Calculated properties

Task: estimate the r²SCAN+rVV10 result for In2VAsSe6 (P-1).
Answer: unit cell volume (Z = 4) 956.0 Å³